We ran r2SCAN on Cs2Sc9Te12 (P-31m) and found that its E_f is -1.43 eV per atom.
When Ca3Cu4Ga2 (C2/m) is calculated with r2SCAN, the electron occupation of the 3d subshell per copper atom is 9.8, the copper 3d band centre (filled states only, Fermi level at zero) is -3.01 eV, the electron occupation of the 4s subshell per gallium atom is 1.6, the gallium 4s band centre (filled states only, Fermi level at zero) is -6.08 eV, the electron occupation of the 4p subshell per gallium atom is 3.0 and the gallium 4p band centre (filled states only, Fermi level at zero) is -2.15 eV.
We ran r2SCAN on PtHg2 (P4/mmm) and found that its CIELAB lightness L* is 76, its CIELAB a* is 0.00, its colour coordinate b* is 8 and its C*ab is 8.
We ran PBEsol on MgAgZn2 (P4/mmm) (on the lattice of MgPdZn2) and found that its softest optical mode frequency at q = 0 (negative if unstable) is 121.2 1/cm.
When Ba2YFe3O8 (P4/mmm) is calculated with r2SCAN, the maximum local magnetic moment is 3.71 μB, the magnetic polarization J is 0.00 T and the energy by which FM order is favored over the best competing order is -309 meV per magnetic atom. Experiment gives it an ordered moment of 3.8 μB (for Fe, 10 K, neutron diffraction).
We ran r2SCAN + spin-orbit coupling on electrons in BaLa2ZnO5 (I4/mcm) and found that its maximum power factor per unit relaxation time (PF/τ) at 300 K is 4.8 ×10¹⁰ W/(m K² s), its maximum power factor per unit relaxation time (PF/τ) at 600 K is 12 ×10¹⁰ W/(m K² s) and its maximum power factor per unit relaxation time (PF/τ) at 900 K is 19 ×10¹⁰ W/(m K² s).
We ran r2SCAN+rVV10 on BaAg3Te3 (P63/m) and found that its CIELAB lightness L* is 53, its CIELAB a* is -2, its colour coordinate b* is -13 and its C*ab is 13.
When K2In2Se3 (C2/m) is calculated with r2SCAN+rVV10, the E_f is -1.09 eV per atom.
When ScVGe (I4/mmm) is calculated with r2SCAN, the modulus of elasticity in shear is 59 GPa and the elastic modulus (E) is 147 GPa.
We ran r2SCAN on NaAg(CO3)2 (R-3) and found that its theoretical band gap is 0.59 eV.
When PbSe (Cm) is calculated with r2SCAN + spin-orbit coupling, the spin splitting ΔEVB is 32 meV, the conduction-band spin splitting is 150 meV and the k-linear conduction-band spin-splitting coefficient is 2.0 eV Å.
When Ti2NbAu (P4/mmm) is calculated with r2SCAN, the volume-normalized absorption cross section of a small nanosphere in water (400–700 nm) is 14 μm²/μm³ and the volume-normalized absorption cross section of a small nanosphere in water (700–1350 nm) is 4.6 μm²/μm³.